DFT results

HSE06 hybrid DFT gives TlLa2NpO8 (thallium lanthanum neptunium oxide) (space group P2/m) a calculated least direct gap of 2.88 eV, a calculated band gap with spin-orbit coupling of 2.42 eV and a calculated least direct gap with spin-orbit coupling of 2.60 eV.
HSE06 hybrid DFT predicts that Rb2ThRe2N6 (rubidium thorium rhenium nitride) (space group C2/m) has a calculated least direct gap of 2.66 eV, a calculated band gap with spin-orbit coupling of 2.11 eV and a calculated least direct gap with spin-orbit coupling of 2.59 eV.
HSE06 hybrid DFT predicts that RaHfO3 (radium hafnium oxide) (space group Pm-3m) has a calculated least direct gap of 5.25 eV and a calculated band gap with spin-orbit coupling of 5.01 eV.
HSE06 hybrid DFT predicts that CuAm2(SO4)2(TeO3)2 (space group P-1) has a calculated least direct gap of 3.43 eV.